Computed values

Within r²SCAN, a (110) slab of petedunnite (CaZnSi₂O₆) (top layer O (out of SiO₂), then SiO (out of SiO₂) and O) is found to have a surface formation energy of 1.00 J/m^2.
the (101̄0) ThS surface in P6₃/mmc was studied in r²SCAN, where its surface formation energy equals 1.05 J/m^2.